LiGe2N3 (Cmc21)
functional: r2SCAN+rVV10
cell volume V (72 atoms): 784.1 Å³
volume per atom: 10.89 Å³

In₂MoO₆ (P4₂/mnm, no. 136)
functional: r2SCANh
cell volume V (18 atoms): 219.1 Å³